Computed values

Calculations on Ba2BiSbO6 [R-3] with DFT (LDA) yield a cell volume V (hexagonal axes, Z = 3) of 455.8 Å³.

With DFT-r2SCAN, we obtain for cubic calcium zirconium trioxide a cell volume V (Z = 1) of 69.66 Å³.

Calculations on tetragonal Cu$_{2}$CaSrO$_{4}$ [I4/mmm, No. 139] with DFT-r2SCAN yield a cell volume V (16 atoms) of 199.2 Å³.

Calculations on GaSb [P42/mnm] with MACE-MPA-0 (machine-learned potential) yield a cell volume V of 253.9 Å³ and a number of atoms in the cell of 8.

Calculations on hexagonal RhMg$_{3}$ [P6$_{3}$cm, No. 185] with DFT-r2SCAN yield a cell volume V of 442.6 Å³ and a number of formula units Z of 6.

With PET-MAD-S 1.6 (machine-learned potential), we obtain for cubic Zn$_{4}$SeO$_{7}$ [F$\bar{4}$3m, No. 216] a cell volume V (Z = 4) of 589.8 Å³ and a volume per atom of 12.29 Å³.

Calculations on SnC [P3m1] with DFT (LDA) yield a cell volume V (Z = 10) of 311.3 Å³.

With DFT-PBEsol, we obtain for LaRu2Ge2 [I4/mmm] a cell volume V of 183.3 Å³ and a number of formula units Z of 2.

Calculations on hexagonal Al$_{3}$PtNb$_{2}$ [P6$_{3}$/mmc, No. 194] with vdW-DF-cx yield a cell volume V of 187.1 Å³, a number of atoms in the cell of 12 and a volume per atom of 15.59 Å³.

Calculations on orthorhombic Ga$_{2}$Zn$_{6}$Ag$_{3}$BO$_{12}$ [I222, No. 23] with DFT-r2SCAN yield a cell volume V of 569.9 Å³, a number of atoms in the cell of 48 and a volume per atom of 11.87 Å³.

With PET-OMAD-S (machine-learned potential), we obtain for rhombohedral CdMgTe$_{2}$ [R3m, No. 160] a cell volume V (hexagonal axes) of 405.3 Å³ and a number of formula units Z of 3.

Calculations on orthorhombic BiLaO$_{3}$ [Pnma, No. 62] with DFT-r2SCAN yield a cell volume V of 343.3 Å³ and a number of atoms in the cell of 20.

With DFT (LDA), we obtain for hexagonal La2O3 [P-3m1] a cell volume V of 77.98 Å³ and a number of atoms in the cell of 5.

With PET-OMat-S (machine-learned potential), we obtain for tetragonal GaZnNi [P4$_{2}$/mmc, No. 131] a cell volume V (Z = 2) of 91.51 Å³.

Calculations on triclinic Te$_{3}$S$_{5}$ [P$\bar{1}$, No. 2] with r2SCAN+rVV10 yield a cell volume V (16 atoms) of 479.8 Å³ and a volume per atom of 29.99 Å³.

Calculations on cubic CdCa$_{3}$F$_{8}$ [Pm$\bar{3}$m, No. 221] with DFT-r2SCAN yield a cell volume V (Z = 1) of 159.8 Å³ and a volume per atom of 13.32 Å³.

With rev-vdW-DF2, we obtain for orthorhombic W$_{2}$S$_{3}$Te [Pmn2$_{1}$, No. 31] a cell volume V of 241.1 Å³ and a number of atoms in the cell of 12.

Calculations on cubic IrPS [P2$_{1}$3, No. 198] with r2SCAN+D3(BJ) yield a cell volume V (12 atoms) of 179.8 Å³.

Calculations on Ta2Ni4Ir [C2/m] with DFT-r2SCAN yield a cell volume V of 181.9 Å³ and a number of formula units Z of 2.

With vdW-DF3-opt2, we obtain for trigonal GeSnO [P3m1, No. 156] a cell volume V (Z = 1) of 54.15 Å³ and a volume per atom of 18.05 Å³.

With DFT-PBEsol, we obtain for monoclinic SnZn$_{2}$As$_{3}$ [Cc, No. 9] a cell volume V (Z = 4) of 572.4 Å³.

With DFT-PBEsol, we obtain for monoclinic KO$_{3}$Cl a cell volume V (Z = 2) of 172.5 Å³ and a volume per atom of 17.25 Å³.

With DFT (LDA), we obtain for trigonal Zn$_{2}$SSe [P3m1, No. 156] a cell volume V of 80.94 Å³, a number of formula units Z of 1 and a volume per atom of 20.23 Å³.

Calculations on NiCu5 [P-6m2] with PET-OMat-S (machine-learned potential) yield a cell volume V (6 atoms) of 69.55 Å³ and a volume per atom of 11.59 Å³.

Calculations on orthorhombic Ga$_{2}$InAs$_{3}$ [Pmm2, No. 25] with DFT-r2SCAN yield a cell volume V of 294.8 Å³ and a number of atoms in the cell of 12.

With DFT-r2SCAN, we obtain for tetragonal WVYPbO$_{8}$ [I$\bar{4}$, No. 82] a cell volume V of 317.0 Å³ and a number of atoms in the cell of 24.

Calculations on 4H-zinc monosulfide [P6$_{3}$mc, No. 186] with r2SCANh yield a cell volume V (8 atoms) of 156.7 Å³.

Calculations on cubic Sc$_{2}$MnO$_{4}$ [Fd$\bar{3}$m, No. 227] with r2SCAN+U yield a cell volume V (56 atoms) of 691.0 Å³.

With r2SCAN-L, we obtain for rhombohedral Al$_{3}$In$_{2}$P$_{4}$As [R3m, No. 160] a cell volume V (hexagonal axes) of 687.3 Å³ and a number of formula units Z of 3.

With SevenNet-l3i5 (machine-learned potential), we obtain for rhombohedral Ge$_{5}$SSe$_{3}$Te [R3m, No. 160] (remark: doubtful: it relaxed to a cell whose proportions differ from the given one's by over 8%) a cell volume V (hexagonal axes) of 734.0 Å³ and a number of formula units Z of 3.

With DFT (LDA), we obtain for V4Co3Os [Im-3m] a cell volume V (Z = 2) of 189.3 Å³.

Calculations on Cs2PaNpS4 [P2/m] with r2SCAN+rVV10 yield a cell volume V (8 atoms) of 235.0 Å³.